Simulation summary

Q: What does EAM (force field) give for Pd3Pt3Cu4 intermetallic (#13) (SL with (m, n) = (2, 2))?
A: The bulk modulus B0 is 172 GPa.